At the r²SCAN+U level, RuMnLi₂O₆ [C2] shows a Mn–O nearest-neighbor distance of 1.87 angstrom, a Ru–O nearest-neighbor distance of 1.88 angstrom and a Li–O nearest-neighbor distance of 2.02 angstrom.